FrICl2 (R-3m); r2SCAN+rVV10 shifted to the HSE06 gap; refractive index at 589 nm (across c) 1.74; refractive index at 589 nm (along c) 2.47
Cu$_2$PdMg$_3$ (P-3m1); DFT (r2SCAN); states at the Fermi level 0.33 per eV per atom
CsC8 (P6222); DFT (r2SCAN); volume 14.1 Å³/atom
rutile (TiO$_2$), Ti vacancy adjacent to O-site F (VTi–FO); DFT (r2SCAN) (remark: sensitive to the host's soft mode; F_O–v_Ti can rearrange into a lower defect); binding energy (positive if they attract) (F_O(+1) + v_Ti(-4) → F_O–v_Ti(-3)) 0.31 eV
CuNi$_5$Fe$_6$ (Cmmm); DFT (r2SCAN); shear modulus 81.8 GPa; Young's modulus 215 GPa; Poisson ratio 0.31; density 8.50 g/cm³; hydrostatic bulk modulus 190 GPa; universal anisotropy index 2.0
SnYbI$_4$ (P2/m); r2SCAN+rVV10 shifted to the HSE06 gap; refractive index at 589 nm (nearly perpendicular to the bc plane) 2.21; refractive index at 589 nm (along b) 2.34; refractive index at 589 nm (at 5° from c) 2.38
Zn$_2$Pd$_2$SrBa (P-3m1), Zn-site In (InZn), 1 out of 8; DFT (r2SCAN); lattice constant a 4.466 Å; lattice constant c 8.947 Å; mean distance from the doped site to its 3 nearest neighbours 2.691 Å; change in volume per atom 1.833 %
AlCo$_8$Nb$_3$ (R3m); DFT (r2SCAN); calculated band gap 0.00 eV
AgGeF$_6$ (P-1), at T = 300 K; DFT (r2SCAN); cubic forces at classical thermal displacements percent of harmonic 18; four phonon percent of heat carrying phonons scattering 21; tunnelling percent of conductivity 9
CoLaSrO$_4$ (Cmcm), at T = 300 K; r2SCAN+U; lattice thermal conductivity (a) 4.6 W/(m K); lattice thermal conductivity (b) 3.5 W/(m K); lattice thermal conductivity (c) 4.9 W/(m K)
Al$_8$HfY$_3$ (P3m1); DFT (r2SCAN); calculated band gap with spin-orbit coupling 0.00 eV
CuCl(110) [F-43m] on Si(110) [Fd-3m], lattice match 2; r2SCAN+rVV10 with HSE06 band edges (remark: this method missed its lab check); conduction offset (film less substrate) 1.21 eV